Calculated properties

tetragonal C4Ti3W in I4/mmm was studied in r2SCAN, where its Vzz(W) equals -2.00 ×10²¹ V/m² and its asymmetry parameter η of the W EFG tensor equals 0.00.

PbYCuTe3 in Cmcm was studied in r²SCAN+rVV10, where its Vzz(Pb) equals -10.4 ×10²¹ V/m², its asymmetry parameter η of the Pb EFG tensor equals 0.20, its Vzz(Y) equals -1.98 ×10²¹ V/m², its asymmetry parameter η of the Y EFG tensor equals 0.10, its Vzz(Cu) equals 0.77 ×10²¹ V/m² and its asymmetry parameter η of the Cu EFG tensor equals 0.21.

orthorhombic BaNaP4Rh4 in Cmmm was studied in r2SCAN, where its Vzz(Na) equals -0.23 ×10²¹ V/m², its asymmetry parameter η of the Na EFG tensor equals 0.79, its magnitude of the Na quadrupole coupling constant equals 0.581 MHz, its highest zero-field quadrupole resonance frequency of the Na nuclei equals 0.319 MHz, its Vzz(Ba) equals -6.29 ×10²¹ V/m² and its asymmetry parameter η of the Ba EFG tensor equals 0.38.

Within r2SCAN, orthorhombic Nb3Ti2Zn3 in Pmmm is found to have a Vzz(Ti) of 3.23 ×10²¹ V/m², an asymmetry parameter η of the Ti EFG tensor of 0.45, a magnitude of the Ti quadrupole coupling constant of 19.3 MHz and a highest zero-field quadrupole resonance frequency of the Ti nuclei of 4.04 MHz.

trigonal BiCl6CsHg in P312 was studied in r²SCAN+rVV10, where its Vzz(Cs) equals -3.18 ×10²¹ V/m², its asymmetry parameter η of the Cs EFG tensor equals 0.00, its magnitude of the Cs quadrupole coupling constant equals 0.264 MHz, its highest zero-field quadrupole resonance frequency of the Cs nuclei equals 0.057 MHz and its asymmetry parameter η of the Bi EFG tensor equals 0.00.

orthorhombic C2CoY in Amm2 was studied in r2SCAN, where its Vzz(C) equals -2.79 ×10²¹ V/m² and its asymmetry parameter η of the C EFG tensor equals 0.94.

tetragonal NbNiPt5 in P4/mmm was studied in r2SCAN, where its Vzz(Nb) equals -2.61 ×10²¹ V/m², its asymmetry parameter η of the Nb EFG tensor equals 0.00, its magnitude of the Nb quadrupole coupling constant equals 20.2 MHz, its highest zero-field quadrupole resonance frequency of the Nb nuclei equals 3.37 MHz, its Vzz(Ni) equals 3.39 ×10²¹ V/m² and its asymmetry parameter η of the Ni EFG tensor equals 0.00.

monoclinic AgCaSe3Y in P2_1/m was studied in r2SCAN, where its Vzz(Y) equals -1.46 ×10²¹ V/m² and its asymmetry parameter η of the Y EFG tensor equals 0.75.

Within r2SCAN, monoclinic Cs3F6N3O9Sb2 in C2/c is found to have a Vzz(Sb) of -34.8 ×10²¹ V/m², an asymmetry parameter η of the Sb EFG tensor of 0.04, a magnitude of the Sb quadrupole coupling constant of 457 MHz and a highest zero-field quadrupole resonance frequency of the Sb nuclei of 137 MHz.

orthorhombic Al2Cu3Th in Cmmm was studied in r2SCAN, where its Vzz(Th) equals -2.45 ×10²¹ V/m², its asymmetry parameter η of the Th EFG tensor equals 0.65, its magnitude of the Th quadrupole coupling constant equals 184 MHz, its highest zero-field quadrupole resonance frequency of the Th nuclei equals 51.5 MHz, its Vzz(Al) equals 0.64 ×10²¹ V/m² and its asymmetry parameter η of the Al EFG tensor equals 0.71.

double perovskite Cs2NaScCl6 in Fm-3m was studied in r²SCAN+rVV10, where its Vzz(Cs) equals 0.00 ×10²¹ V/m², its Vzz(Na) equals 0.00 ×10²¹ V/m², its Vzz(Sc) equals 0.00 ×10²¹ V/m², its Vzz(Cl) equals 5.43 ×10²¹ V/m², its asymmetry parameter η of the Cl EFG tensor equals 0.00 and its magnitude of the Cl quadrupole coupling constant equals 10.7 MHz.

BaPt2In in R-3m was studied in r2SCAN, where its Vzz(Ba) equals -14.4 ×10²¹ V/m², its asymmetry parameter η of the Ba EFG tensor equals 0.00, its magnitude of the Ba quadrupole coupling constant equals 82.2 MHz, its highest zero-field quadrupole resonance frequency of the Ba nuclei equals 41.1 MHz, its Vzz(In) equals 22.4 ×10²¹ V/m² and its asymmetry parameter η of the In EFG tensor equals 0.00.

Within r2SCAN, tetragonal AuRhTi2 in P4/mmm is found to have a Vzz(Ti) of 1.42 ×10²¹ V/m², an asymmetry parameter η of the Ti EFG tensor of 0.00, a magnitude of the Ti quadrupole coupling constant of 8.49 MHz, a highest zero-field quadrupole resonance frequency of the Ti nuclei of 1.82 MHz, a Vzz(Rh) of 5.86 ×10²¹ V/m² and an asymmetry parameter η of the Rh EFG tensor of 0.00.

Within r2SCAN, hexagonal Al6FeGe2 in P-62m is found to have a Vzz(Fe) of 7.87 ×10²¹ V/m², an asymmetry parameter η of the Fe EFG tensor of 0.03, a Vzz(Ge) of 3.53 ×10²¹ V/m², an asymmetry parameter η of the Ge EFG tensor of 0.04, a magnitude of the Ge quadrupole coupling constant of 16.7 MHz and a highest zero-field quadrupole resonance frequency of the Ge nuclei of 2.79 MHz.

Within r2SCAN, hexagonal SiYZn in P-6m2 is found to have a Vzz(Y) of 1.37 ×10²¹ V/m², an asymmetry parameter η of the Y EFG tensor of 0.00, a Vzz(Zn) of 2.35 ×10²¹ V/m², an asymmetry parameter η of the Zn EFG tensor of 0.00, a magnitude of the Zn quadrupole coupling constant of 6.94 MHz and a highest zero-field quadrupole resonance frequency of the Zn nuclei of 2.08 MHz.

Within r2SCAN, Mn2Pd9Au in P4/mmm is found to have a Vzz(Mn) of -0.30 ×10²¹ V/m², an asymmetry parameter η of the Mn EFG tensor of 0.00, a magnitude of the Mn quadrupole coupling constant of 2.36 MHz and a highest zero-field quadrupole resonance frequency of the Mn nuclei of 0.708 MHz.

Within r2SCAN, monoclinic GeSiTi in C2/c is found to have a Vzz(Ti) of 1.48 ×10²¹ V/m², an asymmetry parameter η of the Ti EFG tensor of 0.86, a magnitude of the Ti quadrupole coupling constant of 8.83 MHz, a highest zero-field quadrupole resonance frequency of the Ti nuclei of 1.74 MHz, a Vzz(Ge) of -9.93 ×10²¹ V/m² and an asymmetry parameter η of the Ge EFG tensor of 0.48.

Within r2SCAN, tetragonal Ag2AlCa3 in P4/mmm is found to have a Vzz(Al) of -1.95 ×10²¹ V/m², an asymmetry parameter η of the Al EFG tensor of 0.00, a magnitude of the Al quadrupole coupling constant of 6.92 MHz and a highest zero-field quadrupole resonance frequency of the Al nuclei of 2.08 MHz.

Within r2SCAN, tetragonal Ag2F8LuNa in I422 is found to have a Vzz(Lu) of 6.85 ×10²¹ V/m², an asymmetry parameter η of the Lu EFG tensor of 0.00, a magnitude of the Lu quadrupole coupling constant of 578 MHz, a highest zero-field quadrupole resonance frequency of the Lu nuclei of 124 MHz, a Vzz(F) of 8.97 ×10²¹ V/m² and an asymmetry parameter η of the F EFG tensor of 0.29.

orthorhombic Mg5Pt6Zn in Cmmm was studied in r2SCAN, where its Vzz(Zn) equals -1.84 ×10²¹ V/m², its asymmetry parameter η of the Zn EFG tensor equals 0.11, its magnitude of the Zn quadrupole coupling constant equals 5.44 MHz and its highest zero-field quadrupole resonance frequency of the Zn nuclei equals 1.63 MHz.

trigonal KPt2Sb2Th in P-3m1 was studied in r²SCAN+rVV10, where its Vzz(K) equals -0.42 ×10²¹ V/m², its asymmetry parameter η of the K EFG tensor equals 0.00, its magnitude of the K quadrupole coupling constant equals 0.614 MHz, its highest zero-field quadrupole resonance frequency of the K nuclei equals 0.307 MHz and its asymmetry parameter η of the Th EFG tensor equals 0.00.

Within r²SCAN+rVV10, rhombohedral CH3O3PPb in R-3 is found to have a Vzz(Pb) of -24.5 ×10²¹ V/m², an asymmetry parameter η of the Pb EFG tensor of 0.22, a Vzz(C) of -0.181 ×10²¹ V/m², an asymmetry parameter η of the C EFG tensor of 0.79, a Vzz(P) of 1.30 ×10²¹ V/m² and an asymmetry parameter η of the P EFG tensor of 0.57.

TaPd4Au3 in C2/m was studied in r2SCAN, where its Vzz(Ta) equals 3.02 ×10²¹ V/m², its magnitude of the Ta quadrupole coupling constant equals 231 MHz and its highest zero-field quadrupole resonance frequency of the Ta nuclei equals 48.9 MHz.

HoNiC2 in Amm2 was studied in r2SCAN, where its Vzz(Ni) equals -0.85 ×10²¹ V/m², its asymmetry parameter η of the Ni EFG tensor equals 0.49, its magnitude of the Ni quadrupole coupling constant equals 3.32 MHz, its highest zero-field quadrupole resonance frequency of the Ni nuclei equals 1.73 MHz, its Vzz(C) equals -2.75 ×10²¹ V/m² and its asymmetry parameter η of the C EFG tensor equals 0.26.

Within r2SCAN, orthorhombic MnRhSe3Tl in Cmcm is found to have a Vzz(Rh) of 1.87 ×10²¹ V/m² and an asymmetry parameter η of the Rh EFG tensor of 0.27.

tetragonal CuHf4Rh in P4/mmm was studied in r2SCAN, where its Vzz(Rh) equals -2.40 ×10²¹ V/m², its asymmetry parameter η of the Rh EFG tensor equals 0.00, its Vzz(Cu) equals -3.96 ×10²¹ V/m², its asymmetry parameter η of the Cu EFG tensor equals 0.00, its magnitude of the Cu quadrupole coupling constant equals 21.1 MHz and its highest zero-field quadrupole resonance frequency of the Cu nuclei equals 10.5 MHz.

triclinic C26H28CdN4O8 in P-1 was studied in r²SCAN+rVV10, where its Vzz(Cd) equals -10.3 ×10²¹ V/m² and its asymmetry parameter η of the Cd EFG tensor equals 0.63.

K7BaY2B15O30 in R32 was studied in r2SCAN, where its Vzz(Ba) equals -27.6 ×10²¹ V/m², its asymmetry parameter η of the Ba EFG tensor equals 0.00, its magnitude of the Ba quadrupole coupling constant equals 158 MHz, its highest zero-field quadrupole resonance frequency of the Ba nuclei equals 78.8 MHz, its Vzz(Y) equals -3.32 ×10²¹ V/m² and its asymmetry parameter η of the Y EFG tensor equals 0.00.

tetragonal AuGa2PtSr in P4/nmm was studied in r2SCAN, where its Vzz(Sr) equals 1.90 ×10²¹ V/m², its asymmetry parameter η of the Sr EFG tensor equals 0.00, its magnitude of the Sr quadrupole coupling constant equals 14.0 MHz and its highest zero-field quadrupole resonance frequency of the Sr nuclei equals 2.34 MHz.

orthorhombic ordered ZnIn1.5Ga4.5 in Immm was studied in r2SCAN, where its Vzz(Zn) equals 2.05 ×10²¹ V/m², its asymmetry parameter η of the Zn EFG tensor equals 0.35, its magnitude of the Zn quadrupole coupling constant equals 6.05 MHz and its highest zero-field quadrupole resonance frequency of the Zn nuclei equals 1.77 MHz.

Within r2SCAN, tetragonal ordered BaIn0.5Ga3.5 in P-4m2 is found to have a Vzz(Ba) of 4.11 ×10²¹ V/m², an asymmetry parameter η of the Ba EFG tensor of 0.09, a magnitude of the Ba quadrupole coupling constant of 23.4 MHz, a highest zero-field quadrupole resonance frequency of the Ba nuclei of 11.7 MHz, a Vzz(In) of -10.3 ×10²¹ V/m² and an asymmetry parameter η of the In EFG tensor of 0.00.

rhombohedral Br8Cs2HgSn3 in R3m was studied in r²SCAN+rVV10, where its Vzz(Sn) equals 4.41 ×10²¹ V/m² and its asymmetry parameter η of the Sn EFG tensor equals 0.46.